Calculated properties

B1 TaC, dilute Cu impurity
functional: r²SCAN
remark: it replaces Ta
heat of solution at saturation: 2.43 eV
change of volume: -0.6 Å³ per solute atom

Rh1 Si2 Y2 in C2/m, monoclinic, dilute Zn impurity
functional: r²SCAN
remark: it replaces Si
heat of solution at saturation: 0.22 eV
change of volume: 3.3 Å³ per solute atom

FeAl in P4/mmm, dilute Se solute
functional: r²SCAN
remark: it replaces Al
heat of solution at saturation: 3.18 eV
change of volume: 2.8 Å³ per solute atom

Ba2Ir3O9 in I23, dilute Cu solute
functional: r²SCAN
remark: it replaces Ir
heat of solution at saturation: 1.11 eV
change of volume: -1.5 Å³ per solute atom
solute moment: 0.6 μB

Ba2 Mn3 O2 Sb2 in I4/mmm, tetragonal, dilute Al impurity
functional: r²SCAN
remark: it replaces Mn
heat of solution at saturation: 1.89 eV
change of volume: -2.1 Å³ per solute atom

Ag2 Al1 Sc1 in Fm3̄m, cubic, dilute Si impurity
functional: r²SCAN
remark: it replaces Ag
heat of solution at saturation: 0.90 eV
change of volume: -2.7 Å³ per solute atom

L12 FeNi3 in Pm-3m, dilute Pd solute
functional: r²SCAN
remark: it replaces Ni
heat of solution at saturation: 0.34 eV
change of volume: 5.3 Å³ per solute atom
solute moment: 0.3 μB

C54 TiSi2 in Fddd, dilute Ga solute
functional: r²SCAN
remark: it replaces Si
heat of solution at saturation: 0.49 eV
change of volume: 3.5 Å³ per solute atom